DFT results

We ran DFT-r2SCAN on Ag₂NiGeS₄ (P1) and found that its Bader volume averaged over Ag sites is 21.3 Å3, its Bader volume averaged over Ni sites is 13.0 Å3, its Bader volume averaged over Ge sites is 13.2 Å3 and its Bader volume averaged over S sites is 24.4 Å3.

When Zr4C3N (Pm-3m) (on the lattice of Ti4C3N) is calculated with DFT-PBEsol, the e-ph coupling constant is 0.262 and the electronic MFP λ_e (T = 300 K) is 23.36 nm.